Calculated properties

## rhombohedral Be₆F₃₀K₇Li₆P [R3, no. 146]
r2SCAN+rVV10 results
net magnetization: 0.00 μB/atom

## BiAsI4Cl2 [P-1]
r2SCAN+D4 results
net magnetization: 0.00 μB/atom

## KGeBr3 [R3c]
r2SCAN+rVV10 results
net magnetization: 0.00 μB/atom

## tetragonal CaRbSb [P4/nmm, no. 129]
hybrid DFT (HSE06) results
net magnetization: 0.00 μB/atom